Task: estimate the r2SCAN result for MgRh3B (space group Imm2).
Answer: L* (CIELAB colour) 84, redness (a*) -1, yellowness (b*) 2 and C* 2

Q: What does r2SCAN give for Pt12AgSb3 (space group P4/mmm)?
A: The L* (CIELAB colour) is 82, the redness (a*) is -1, the yellowness (b*) is -1 and the C* is 1.

Task: estimate the r2SCAN result for ordered Hf0.5Ti0.5B2 (space group P6/mmm).
Answer: L* (CIELAB colour) 79, redness (a*) -1, yellowness (b*) 4 and C* 4

Q: What does r2SCAN+rVV10 give for SbSe2 (space group P-3m1)?
A: The L* (CIELAB colour) is 64, the redness (a*) is -3, the yellowness (b*) is -8 and the C* is 9.

Q: What does r2SCAN give for TiNi9Ge2 (space group P4/mmm)?
A: The L* (CIELAB colour) is 83, the redness (a*) is 1, the yellowness (b*) is 4 and the C* is 4.

Q: What does r2SCAN give for BaRhSn (space group P4/nmm)?
A: The L* (CIELAB colour) is 71, the redness (a*) is 6, the yellowness (b*) is -3 and the C* is 7.

Q: What does r2SCAN give for SrRuSi (space group P4/nmm)?
A: The L* (CIELAB colour) is 63, the redness (a*) is 2, the yellowness (b*) is -5 and the C* is 5.

Q: What does r2SCAN give for Sr2CuRhO6 (space group I4/m)?
A: The L* (CIELAB colour) is 66, the redness (a*) is 2, the yellowness (b*) is 33 and the C* is 33.

Task: estimate the r2SCAN result for Fe3Co3Si2 (space group Pmmm).
Answer: L* (CIELAB colour) 79, redness (a*) -1, yellowness (b*) 3 and C* 3

Q: What does r2SCAN give for Pt2CoAl (space group I4/mmm)?
A: The L* (CIELAB colour) is 80, the redness (a*) is -1, the yellowness (b*) is 2 and the C* is 2.

Task: estimate the r2SCAN result for Ta2Mn3Co (space group R-3m).
Answer: L* (CIELAB colour) 81, redness (a*) 1, yellowness (b*) 3 and C* 3

Task: estimate the r2SCAN result for ordered CoGa0.5Al0.5 (space group Fm-3m).
Answer: L* (CIELAB colour) 77, redness (a*) -1, yellowness (b*) 12 and C* 12

Task: estimate the r2SCAN result for Ca2Zn2Ga (space group C2/m).
Answer: L* (CIELAB colour) 82, redness (a*) -1, yellowness (b*) 8 and C* 8

Q: What does r2SCAN give for LaPdAs2 (space group Cmcm)?
A: The L* (CIELAB colour) is 75, the redness (a*) is 0.00, the yellowness (b*) is 4 and the C* is 4.

Q: What does r2SCAN give for Ti2NbRu3 (space group P4/mmm)?
A: The L* (CIELAB colour) is 81, the redness (a*) is -1, the yellowness (b*) is -4 and the C* is 4.

Task: estimate the r2SCAN result for Sr2Ir3Ge5 (space group Ibam).
Answer: L* (CIELAB colour) 74, redness (a*) 0.00, yellowness (b*) 5 and C* 5